Computed values

tetragonal WCrO₆ (P4mm) / DFT (PBE) / unit-cell volume (Z = 1): 111.1 Å³
monoclinic GeAs (germanium monoarsenide) (C2/m) / DFT-LDA / unit-cell volume (Z = 4): 181.0 Å³
monoclinic ZnIn₅Te₈ (C2) / r²SCAN+rVV10 / unit-cell volume: 978.3 Å³ / number of formula units Z: 2
rhombohedral NaScTiPbO₆ (R3) / DFT-LDA / unit-cell volume (hexagonal axes): 345.5 Å³ / number of atoms in the cell: 30